WC predicts that MgSrRh₄ in F-43m has a density of states within about 0.2 eV of the Fermi energy of 1.148 states/eV per atom.

DFT (LDA) gives a (010) thin film of Au₃In₅Sn (≈14-Å-thick layer, film plane {110} in the underlying cubic frame, outermost In exchanged for Al) a density of states within about 0.2 eV of the Fermi energy of 0.403 states/eV per atom.

DFT (r2SCAN) gives CaMnPH in P6₃mc (remark: not the ground state) a density of states within about 0.2 eV of the Fermi energy of 0.382 states/eV per atom, a spin polarization near EF of -48.48 % and a largest atomic spin magnetic moment of 3.136 Bohr magnetons.

BLYP predicts that Zr3Ru2Si4 in C2/m has a density of states within about 0.2 eV of the Fermi energy of 0.497 states/eV per atom.

DFT (LDA) gives 6R-TaS2 in R3m (-2.4% uniaxial strain along [1-100], other dimensions held) a density of states within about 0.2 eV of the Fermi energy of 0.553 states/eV per atom.

MS-PBEl gives VMo2 in Cmcm a density of states within about 0.2 eV of the Fermi energy of 0.549 states/eV per atom.

rVV10 predicts that LiMn₃S₄F₂ in P-3m1 (uniaxial [11-20] strain of +2%) has a density of states within about 0.2 eV of the Fermi energy of 0.382 states/eV per atom, a spin polarization near EF of 64.07 %, a largest atomic spin magnetic moment of 3.981 Bohr magnetons, an E(ε) − E(0) of 1.436 meV/atom and a uniaxial stress (+ tensile, − compressive) of 1.481 GPa.

DFT (LDA) predicts that SrNiSnN in P4/nmm (remark: doubtful) has a density of states within about 0.2 eV of the Fermi energy of 0.273 states/eV per atom.

DFT (LDA) gives Zr₃TiN₄(100) in I4/mmm (4.5 Å slab) (remark: doubtful) a density of states within about 0.2 eV of the Fermi energy of 0.502 states/eV per atom.

TPSS predicts that LaYNi₄Ga₂ in P-6m2 ((0001) in-plane biaxial strain of +3.6%, no out-of-plane cell relaxation) has a density of states within about 0.2 eV of the Fermi energy of 0.697 states/eV per atom.

HSE06+D3(BJ) predicts that a 2D form of Ni₃GeTe₂ (parallel bilayer, Te-on-Ge stacking) has a density of states within about 0.2 eV of the Fermi energy of 0.373 states/eV per atom.

DFT (PBEsol) gives MoRh₂Ga in I4/mmm a density of states within about 0.2 eV of the Fermi energy of 0.917 states/eV per atom and an average electron speed at the Fermi level of 2.882 10⁵ m/s.